Computed values

HSE03 run on Ti₂AlRuN₄ (P-6m2, hexagonal) finished: cell volume = 75.41 Å³, number of atoms in the cell = 8
OFR2 run on ScNbInC (P-3m1, trigonal) finished: cell volume = 134.3 Å³, number of atoms in the cell = 8
r2SCAN+rVV10 run on CdSiTe₃ (C2/m, monoclinic) finished: cell volume (20 atoms) = 691.2 Å³
GFN1-xTB (tight binding) run on Si₂GeC (Pm, monoclinic) finished: cell volume (16 atoms) = 266.1 Å³
PBEsol run on Ru7Rh (Amm2) finished: cell volume = 213.3 Å³, number of formula units Z = 2, volume per atom = 13.33 Å³
MACE-MPA-0 (machine-learned potential) run on Rb₂MgH₄ (I4/mmm, tetragonal) finished: cell volume (14 atoms) = 248.4 Å³
PET-OMat-S (machine-learned potential) run on Ga-II (I-43d, cubic) finished: cell volume = 228.6 Å³, number of atoms in the cell = 12
r2SCAN run on ZrTiN₂ (P-6, hexagonal) finished: cell volume (12 atoms) = 141.7 Å³, volume per atom = 11.81 Å³